Computed values

With DFT-r2SCAN, we obtain for a F interstitial in Gd2Si2O7 [P21/c] a binding energy of one added F atom of 0.19 eV, a volume that one added F atom takes up of 13.2 Å³ and a change of the cell's net moment with one F atom added of 1 μB.